Computed values

Task: estimate the MACE-MPA-0 (machine-learned potential) result for Ca4ZnO5 [I4] (+1.5% isotropic strain within the (001) plane).
Answer: ΔE vs. the undeformed cell 3.978 meV atom⁻¹ and mean in-plane normal stress in the tension-positive convention 3.050 GPa

Q: What does r²SCAN and r²SCAN+rVV10 give for C12H22CaO14 [C2] (remark: signs depend on the cell's orientation)?
A: The linear electrooptic coefficient r22 (electronic only) is 0.25 pm/V, the linear electrooptic coefficient r43 (electronic only) is 0.11 pm/V, the linear electrooptic coefficient r61 (electronic only) is 0.03 pm/V, the linear electrooptic coefficient r52 (electronic only) is -0.03 pm/V, the linear electrooptic coefficient r32 (electronic only) is 0.11 pm/V and the linear electrooptic coefficient r41 (electronic only) is -0.04 pm/V.

Task: estimate the r²SCAN shifted to the HSE06 gap result for Sr3Mo2N6 [Imm2].
Answer: calculated absorption onset relative to the band gap 0.37 eV, photon energy hν at the 10 per micron onset of direct absorption 2.90 eV, direct contribution to the absorption coefficient at 589 nm 0.00 per μm and ideal solar cell efficiency for a 0.5 μm thick absorber with direct absorption only 12.4 %

Task: estimate the hybrid DFT (HSE06) result for Ti2MoRuN4 [P-6m2].
Answer: mean density of states in a window of roughly ±0.2 eV centred on EF 0.381 states/eV per atom

Task: estimate the r²SCAN with spin–orbit coupling result for free carriers (electrons) in A-type Pr2O3 [P-3m1].
Answer: maximum PF/τ at room temperature 7.0 ×10¹⁰ W/(m K² s), maximum PF/τ at 600 K 23 ×10¹⁰ W/(m K² s) and maximum PF/τ at 900 K 44 ×10¹⁰ W/(m K² s)

Q: What does PET-OMAD-S (machine-learned potential) give for LaYV2O8 [I-4m2]?
A: The bulk modulus K is 114 GPa.

Q: What does hybrid DFT (HSE06) give for a C–C defect pair (C_Si–C_i) in diamond cubic Si?
A: The binding energy of the complex (positive means attraction) for p-type limit, EF = Ev is 1.19 eV, the binding energy of the complex (positive means attraction) for EF = Ev + Eg/2 is 1.52 eV, the binding energy of the complex (positive means attraction) for n-type limit, EF = Ec is 1.42 eV and the binding energy of the complex (positive means attraction) for neutral pair from neutral constituents is 1.52 eV.

Q: What does DFT (r2SCAN) give for an In-for-Si substitution in glassy O0.4545Si0.3636N0.1818 (averaged over sites, EF = E_VBM, μ_In from tetragonal In, μ_Si from elemental Si) (remark: the same calculation in HSE06 failed its lab check in oxides; a learned potential made the glass)?
A: The E_f (q = 0) is 6.07 eV, the E_f (q = -1) is 6.65 eV and the E_f (q = -2) is 11.20 eV.